DFT-PBEsol run on K4Li4TeS3 (I4mm) finished: conventional cell volume = 556.3 Å³, number of atoms in the cell = 24
r²SCAN+rVV10 run on WMoSe3S (Pmn21) finished: conventional cell volume = 240.5 Å³, number of formula units Z = 2
rigid-ion Morse (force field) run on normal spinel Mg2SnO4 finished: conventional cell volume (56 atoms) = 649.5 Å³
DFT-HSE06 run on Ba3RuFe2S9 (P-3m1) (remark: doubtful) finished: conventional cell volume = 329.9 Å³, number of formula units Z = 1
DFT-PBEsol run on Hf2CN (R-3m) finished: conventional cell volume (hexagonal axes) = 142.1 Å³, number of atoms in the cell = 12
DFT (LDA) run on In3Ga2Al2Sb7 (I-4m2) finished: conventional cell volume (Z = 2) = 852.1 Å³
r²SCAN+U run on Mn4TiO6 (I-4) finished: conventional cell volume (Z = 2) = 297.0 Å³
DFT (LDA) run on Mg3Sn3S2Te4 (P4mm) finished: conventional cell volume (Z = 1) = 313.6 Å³